First-principles data

crystal, space group, theory, computed insulating-spin bandgap [eV]
Ba3BiO6, P21/c, r2SCAN meta-GGA, 3.03
monoclinic Na2AmS3 (sodium americium sulfide), C2/m, r2SCAN meta-GGA, 3.72
monoclinic Na3Mn2ZrTe6 (sodium manganese zirconium telluride), C2/m, r²SCAN+rVV10, 0.87
EuBe2P2, P-3m1, r2SCAN meta-GGA, 0.97
cubic VMnCoSi (vanadium manganese cobalt silicide), F-43m, r2SCAN meta-GGA, 0.66